DFT results

crystal  symmetry  system  method  remark  result
CoS6F2  P-1  -  r²SCAN+rVV10  -  field gradient Vzz (Co) 9.36 ×10²¹ V/m²; field gradient's asymmetry (Co) 0.84; quadrupole coupling size (Co) 95.1 MHz; highest NQR line (Co) 18.8 MHz; field gradient Vzz (F) 8.13 ×10²¹ V/m²; field gradient's asymmetry (F) 0.43
Ca3CeNp2N6  C2/m  -  DFT (r2SCAN)  -  nearest neighbours (Np–N) 2.37 Å; nearest neighbours (Ce–N) 2.41 Å; nearest neighbours (Ca–N) 2.56 Å
Cu4Zr7S16  R3m  vacancy on the Zr sublattice, Wyckoff 3a (0, 0, 0.81), at the chemical potential limit that most favors the defect  r²SCAN with HSE06 band edges  further charges may be stable  formation energy with Fermi level at valence band top (charge +2) 2.33 eV; formation energy with Fermi level at valence band top (charge 0) 2.80 eV; formation energy with Fermi level at valence band top (charge -2) 4.00 eV; formation energy with Fermi level at valence band top (charge -4) 5.75 eV
In2GeS4  Pnma  -  HSE06 with spin–orbit coupling  -  undoped Seebeck coefficient with scattering by density of states (900 K) -718 μV/K